1. trigonal Li3YSb2 (#164): DFT (PBEsol) unit cell volume (6 atoms) 123.2 Å³
2. hexagonal YCu2Al3 (#191): DFT (r2SCAN) cell volume (Z = 1) 98.41 Å³, volume per atom 16.40 Å³
3. rhombohedral InGeSb (#160): hybrid DFT (HSE06) cell volume (hexagonal axes, 9 atoms) 254.6 Å³, volume per atom 28.28 Å³
4. orthorhombic Na2PdP2O7 (#44): r²SCAN+rVV10 volume of the conventional unit cell (Z = 2) 294.7 Å³